{"compound": "orthorhombic Th2SiGeSe2", "space_group": "Immm", "method": "HISS", "remark": "doubtful: the cell and its end members may not have kept one structure", "energy of mixing from ThSiSe and ThGeSe in the I4/mmm structure [meV/atom]": 2.189}